Computed values

Ba2ScO4 in I4/mmm
functional: HSE06
remark: doubtful: it includes the strain energy of another functional's geometry
formation energy: -2.72 eV/atom

ZnInAsTe in No. 31
functional: r2SCAN+rVV10
shear modulus: 26 GPa
Young's modulus: 69 GPa

Ba2Pt3CuGe4 in P-4m2
functional: r2SCAN
resistivity times mean free path along worst axis: 30.1 ×10⁻¹⁶ Ω m²

Fe(SO4)F (iron fluorosulfate) in No. 15
functional: r2SCAN with spin–orbit coupling
magnetic anisotropy constant: 0.025 MJ/m³
magnetic anisotropy energy: 0.013 meV per magnetic atom

Si3Sb4 in No. 176
functional: r2SCAN+SOC
calculated band gap: 0.00 eV

Ba5Zn2(BO3)4F2 in No. 15
functional: r2SCAN
energy above hull: 0.0 meV/atom
cohesive energy: 5.87 eV/atom
density: 5.00 g/cm³

macedonite (lead titanate), lead self-interstitial (Pb_i)
functional: r2SCAN with HSE06 band edges
remark: further charges may be stable
transition level above valence band (+4/+3): 0.93 eV
transition level below conduction band (+4/+3): 2.13 eV
transition level above valence band (+3/+2): 1.13 eV
transition level below conduction band (+3/+2): 1.93 eV
transition level above valence band (+2/+1): 2.67 eV
transition level below conduction band (+2/+1): 0.40 eV

TlCu6O8I in No. 225
functional: r2SCAN
mean Bader charge (Tl): 1.68 e
mean Bader charge (Cu): 1.18 e
mean Bader charge (I): -0.56 e
mean Bader charge (O): -1.03 e

Hf3N4 in C2/m
functional: HSE06 with spin–orbit coupling
undoped Seebeck coefficient (900 K): -219 μV/K

Y3PdCd2 in No. 123
functional: r2SCAN
lowest optical phonon at the zone centre (negative if imaginary): 60.60 cm⁻¹

NbRh3 in contact with ZnS(110)
functional: r2SCAN
interface energy: 1.17 J/m²

Ag2PdSnF8 (100) surface in No. 2, top layer Ag, then F, from the bulk band edges
functional: r2SCAN
surface electron affinity: 5.39 eV